Computed values

α-quartz SiO2 [P3121] by PBEsol => cell volume 115.4 Å³, number of atoms in the cell 9, volume per atom 12.82 Å³
Mg2GeSnN4 [Pc] by MACE-MPA-0 (machine-learned potential) => unit-cell volume 212.9 Å³, number of formula units Z 2, volume per atom 13.30 Å³
magnesium cadmium zinc telluride (MgCd2ZnTe4) [Pmm2] by r²SCAN => volume of the unit cell (8 atoms) 265.0 Å³, volume per atom 33.12 Å³
scandium telluride (Sc5Te8) [C2/m] by r2SCAN+rVV10 => conventional cell volume 783.1 Å³, number of atoms in the cell 26, volume per atom 30.12 Å³
iridium manganese nitride (IrMn3N) [Pm-3m] by PBE (remark: doubtful) => unit cell volume 53.17 Å³, number of formula units Z 1
PtV3GeSi3 [P4mm] by HSE06 => cell volume V 106.5 Å³, number of atoms in the cell 8
cesium lithium neptunium telluride (CsLiNp2Te4) [Cmcm] by r2SCAN+rVV10 => conventional cell volume 1142 Å³, number of formula units Z 4
barium copper tin antimonide (BaCuSnSb) [Cmcm] by PET-MAD-S 1.6 (machine-learned potential) => volume of the unit cell 438.8 Å³, number of formula units Z 4
Ba3Ca3Se5S [Cm] by r²SCAN => unit cell volume (Z = 2) 734.5 Å³, volume per atom 30.60 Å³
intermetallic MgHfIrZn [F-43m] by MS2 => volume of the conventional unit cell 260.2 Å³, number of formula units Z 4
Sc3Ga5O12 [P21/m] by HSE06 => unit cell volume 458.8 Å³, number of formula units Z 2
Sr4Zr3PbO12 [Im-3m] by PBEsol => unit cell volume 571.9 Å³, number of atoms in the cell 40, volume per atom 14.30 Å³
CN [Pnnm] by mBEEF => unit-cell volume 49.21 Å³, number of formula units Z 4
barium magnesium antimonide (BaMg2Sb2) [P-3m1] by PBEsol => volume of the unit cell (Z = 1) 158.2 Å³
H4MnO2Br2 [C2/m] by r²SCAN (remark: not the ground state) => unit cell volume (18 atoms) 264.8 Å³
copper silver chloride (Cu3AgCl4) [P-43m] by PBEsol => volume of the unit cell 160.8 Å³, number of atoms in the cell 8
tantalum tin sulfide (Ta3SnS6) [P63/mcm] by PBEsol => cell volume (Z = 2) 411.9 Å³
calcium gallium tin oxide (Ca3Ga3Sn2O12) [Ia-3d] by r²SCAN => conventional cell volume (160 atoms) 1998 Å³
intermetallic Cr2IrRh [P4/mmm] by MS-PBEl => volume of the unit cell (Z = 1) 50.44 Å³, volume per atom 12.61 Å³
δ-Mn2O3 by PET-OMat-S (machine-learned potential) => volume of the unit cell (Z = 4) 200.6 Å³
HfSnO4 [Cmmm] by SCAN => unit-cell volume 146.4 Å³, number of formula units Z 2
intermetallic Ta6VCr2Co3 [Immm] by MACE-MPA-0 (machine-learned potential) => unit-cell volume 352.9 Å³, number of atoms in the cell 24
intermetallic Ta2AuAl [Cmm2] by r²SCAN => conventional cell volume 136.1 Å³, number of atoms in the cell 8, volume per atom 17.02 Å³
InYAl2N4 [P3m1] by PBEsol => cell volume V 107.5 Å³, number of formula units Z 1, volume per atom 13.44 Å³
WSi3C4 [Amm2] by GFN1-xTB (tight binding) => unit cell volume (Z = 2) 191.2 Å³
Sc3Fe7B2 [P63/mmc] by r²SCAN => cell volume V 305.3 Å³, number of atoms in the cell 24, volume per atom 12.72 Å³
Sn2SbNbO6 [P4/mmm] by PBE => volume of the unit cell 143.4 Å³, number of formula units Z 1
CaB3C3 [R32] by r²SCAN => unit cell volume (hexagonal axes, Z = 3) 250.1 Å³
Hg5Se2Te3 [R3m] by PBEsol => unit cell volume (hexagonal axes) 971.8 Å³, number of formula units Z 3
SnGeTe3 [P-31m] by r2SCAN+rVV10 => unit cell volume (10 atoms) 317.9 Å³
CCl3F [Pbca] by r2SCAN+rVV10 => unit cell volume (40 atoms) 850.0 Å³
Re2RuPtSi2 [Pmn21] by PBEsol => conventional cell volume (Z = 2) 163.6 Å³, volume per atom 13.63 Å³